Calculated properties

At the r2SCAN+rVV10 level, amorphous silicon-carbon-hydrogen (77 at.% Si, 16 at.% C and 7 at.% H, ρ = 2.175 g/cm³) (remark: a learned potential made the glass) shows an E of 113.899 GPa, a mean bond length of 2.231 angstrom, a formation energy of 0.280 eV atom⁻¹ and a pressure (p) of -4.693 GPa.